First-principles data

[rev-vdW-DF2] CuPdZrMg [F-43m, cubic]: unit cell volume (16 atoms) = 268.1 Å³
[r²SCAN+rVV10] GaBi8B23S48 [P1, triclinic]: unit-cell volume = 1734 Å³, number of formula units Z = 1